r2SCAN gives HfNiZr$_{2}$ (Cmcm, No. 63) an unscreened Drude ħω_p of 2.69 eV, a lowest of the three principal unscreened plasma energies of 2.38 eV, an energy of the lowest-lying plasmon of 16.26 eV, a −Re(ε)/Im(ε) at a wavelength of 633 nm of 0.19, a total solar absorptance of an opaque surface of 39 % and a daylight transmittance of a 10 nm film of 19 %. r2SCAN predicts that Mg$_{3}$PtRh$_{2}$ (Cmmm, No. 65) has an unscreened Drude ħω_p of 6.17 eV, a lowest of the three principal unscreened plasma energies of 6.05 eV, an energy of the lowest-lying plasmon of 15.29 eV, a −Re(ε)/Im(ε) at a wavelength of 633 nm of 0.52, a total solar absorptance of an opaque surface of 32 % and a daylight transmittance of a 10 nm film of 29 %. r2SCAN gives Al$_{5}$La$_{4}$Sr (P4/mmm, No. 123) an unscreened Drude ħω_p of 3.02 eV, a lowest of the three principal unscreened plasma energies of 2.57 eV, an energy of the lowest-lying plasmon of 11.83 eV, a −Re(ε)/Im(ε) at a wavelength of 633 nm of 0.19, a total solar absorptance of an opaque surface of 39 % and a daylight transmittance of a 10 nm film of 18 %. r2SCAN+rVV10 predicts that CuSbSe$_{2}$ (copper antimony diselenide) (R3m, No. 160) has an unscreened Drude ħω_p of 2.20 eV, a lowest of the three principal unscreened plasma energies of 1.60 eV, an energy of the lowest-lying plasmon of 17.87 eV, a total solar absorptance of an opaque surface of 53 %, a daylight transmittance of a 10 nm film of 28 % and a hyperbolic spectral bandwidth Δ(ħω) of 0.07 eV. r2SCAN predicts that GeIr$_{2}$Li$_{6}$ (R$\bar{3}$m, No. 166) has an unscreened Drude ħω_p of 5.38 eV, a lowest of the three principal unscreened plasma energies of 2.65 eV, an energy of the lowest-lying plasmon of 14.60 eV, a −Re(ε)/Im(ε) at a wavelength of 633 nm of 0.06, a total solar absorptance of an opaque surface of 43 % and a daylight transmittance of a 10 nm film of 27 %. r2SCAN predicts that SrRhPdSi2 (I-4m2) has an unscreened Drude ħω_p of 4.55 eV, a lowest of the three principal unscreened plasma energies of 4.38 eV, an energy of the lowest-lying plasmon of 15.41 eV, a −Re(ε)/Im(ε) at a wavelength of 633 nm of 0.44, a total solar absorptance of an opaque surface of 41 % and a daylight transmittance of a 10 nm film of 43 %. r2SCAN predicts that Ge$_{4}$La$_{3}$Pd$_{2}$Pt$_{2}$ (Immm, No. 71) has an unscreened Drude ħω_p of 3.48 eV, a lowest of the three principal unscreened plasma energies of 2.79 eV, an energy of the lowest-lying plasmon of 12.89 eV, a total solar absorptance of an opaque surface of 49 %, a daylight transmittance of a 10 nm film of 42 % and a hyperbolic spectral bandwidth Δ(ħω) of 0.00 eV. r2SCAN gives Au$_{2}$In$_{4}$Pd$_{3}$ (C2/m, No. 12) an unscreened Drude ħω_p of 5.85 eV, a lowest of the three principal unscreened plasma energies of 4.94 eV, an energy of the lowest-lying plasmon of 11.70 eV, a −Re(ε)/Im(ε) at a wavelength of 633 nm of 0.79, a total solar absorptance of an opaque surface of 30 % and a daylight transmittance of a 10 nm film of 30 %.